Calculated properties

crystal, space group, functional, volume of the unit cell [Å³], number of atoms in the cell
Ra2SeF2, I4/mmm, r²SCAN, 266.5, 10